Computed values

PBEsol predicts that stannite Cu2CdSnSe4 has a volume of the unit cell (16 atoms) of 384.0 Å³.
PBE predicts that Mg4Zn4TeSe7 [Pm] has a volume of the unit cell (16 atoms) of 416.7 Å³.